* MgAg₂SiO₄ [I4̄2m, tetragonal]: N12 unit cell volume (16 atoms) 202.4 Å³
* Mg₅Bi₄Y₁₅AsSe₁₅ [P4/mmm, tetragonal]: r²SCAN+rVV10 unit cell volume 1008 Å³, number of atoms in the cell 40
* YSO [Cmce, orthorhombic]: ωB97X unit cell volume (Z = 8) 406.0 Å³
* Gd2Mo3O12 [Pba2]: r2SCAN unit cell volume (68 atoms) 1163 Å³
* Sc6PtS2 [P-62m]: PBEsol unit cell volume (Z = 1) 165.3 Å³
* GaSeCl [Pmmn, orthorhombic]: HSE06+D3 unit cell volume 136.2 Å³, number of formula units Z 2
* HfPbS₃ [Pnma, orthorhombic]: SevenNet-l3i5 (machine-learned potential) unit cell volume 495.6 Å³, number of atoms in the cell 20
* Al₃TaTi₂ [Pmmm, orthorhombic]: r2SCAN unit cell volume (Z = 1) 97.20 Å³
* SnPbCa₂F₈ [P4mm, tetragonal]: PET-MAD-S 1.6+D3(BJ) (machine-learned potential) unit cell volume (12 atoms) 179.2 Å³
* ZrNbAl [P63/mmc]: HSEsol unit cell volume (Z = 2) 109.4 Å³
* CuLaPCl [R3m, rhombohedral]: PET-MAD-S 1.6 (machine-learned potential) unit cell volume (hexagonal axes, 12 atoms) 381.7 Å³
* Ga2AlSbAs2 [Cm]: PBEsol unit cell volume (Z = 4) 592.1 Å³